Simulation summary

TlZr2S4 [P21/m] was studied in DFT (r2SCAN), where its net magnetic moment equals 0.00 μB per formula unit.
CoNiB [Ima2] was studied in DFT (r2SCAN), where its magnetic moment equals 0.00 μB/formula unit.
rhombohedral As2 Cs8 Nb1 S6 Ta1 [R3] was studied in HSE06+D3, where its total spin moment equals 0.00 μB per formula unit.
monoclinic Cd7 Cu1 In1 Mg23 O32 [Cm] was studied in r2SCANh, where its net moment equals 0.00 μB/formula unit.
Within DFT (PBE), tetragonal Ni1 O1 [I-4m2] (remark: not the ground state) is found to have a net magnetic moment of 0.00 μB per formula unit.
Within DFT (r2SCAN), MoAlGe [P3112] is found to have a total magnetic moment of 0.00 μB per formula unit.
hexagonal Ga1 Mo3 Te3 [P63/m] was studied in r2SCAN+rVV10, where its net magnetic moment equals 0.00 μB per formula unit.
Within r2SCAN+U, Ca2NiOsO6 [P21/c] is found to have a total magnetic moment of 0.00 μB/formula unit.
Within r2SCAN+U, tetragonal F2 Zn1 [I-42d] is found to have a net magnetic moment of 0.00 μB per formula unit.
orthorhombic Cr1 Nd1 O3 [Pnma] was studied in r2SCAN+U+rVV10 (remark: 4f moments left out), where its magnetic moment equals 0.00 μB/formula unit.
InSbSe [Pm] was studied in r2SCAN+rVV10, where its net moment per formula unit equals 0.00 μB.
Within DFT (PBEsol), ZrGe2 [Cmcm] is found to have a total magnetic moment of 0.00 μB per formula unit.
Within DFT (PBEsol), tetragonal Ba1 Ge2 Ir2 [I4/mmm] is found to have a total spin moment of 0.00 μB per formula unit.
Within DFT (LDA), tetragonal Au3 Mn5 [P4/mmm] (remark: not the ground state) is found to have a total magnetic moment of 16.81 μB per formula unit.
Within DFT (r2SCAN), monoclinic B10 Dy3 Ni19 [C2/m] (remark: 4f moments left out) is found to have a total magnetic moment of 0.00 μB/formula unit.
Within optB86b-vdW, orthorhombic B2 Fe3 Pd1 [Fmm2] is found to have a total spin moment of 6.50 μB/formula unit.
cubic Eu1 O6 Ra2 Sb1 [Fm-3m] was studied in DFT (r2SCAN), where its total magnetic moment equals 6.0 μB/formula unit.
Within rev-vdW-DF2, Rh2CoPtAl4 [R-3m] is found to have a magnetic moment of 1.04 μB/formula unit.
Within r2SCAN+rVV10, BaIn2Te4 [I422] is found to have a magnetic moment per formula unit of 0.00 μB.
Within r2SCAN+U, orthorhombic Cr1 La1 O3 [Imma] is found to have a magnetic moment of 0.00 μB/formula unit.
monoclinic Cl6 Rb2 Tl1 V1 [P21/m] was studied in r2SCAN+U+rVV10, where its magnetic moment equals 0.00 μB per formula unit.
hexagonal Ag1 Co1 [P-6m2] was studied in DFT (LDA) (remark: another spin order may be lower), where its total spin moment per formula unit equals 1.66 μB.
Within DFT (PBEsol), tetragonal Cu2 Hf1 Ti3 [P4/mmm] (remark: another spin order may be lower) is found to have a total spin moment per formula unit of 1.03 μB.
Ba2TaO3N [Cmcm] was studied in DFT (r2SCAN), where its total magnetic moment equals 0.00 μB/formula unit.